Compound, Space group, Theory, Result
SbOF3, Immm, r²SCAN+rVV10, hull distance 37 meV atom⁻¹; E_coh per atom 3.80 eV/atom; calculated density 5.21 g/cm³; DFT+SOC formation energy -2.134 eV/atom
C3H5N5, "P21/c, No. 14", r²SCAN+rVV10, hull distance 47 meV atom⁻¹; E_coh per atom 4.70 eV/atom; calculated density 1.68 g/cm³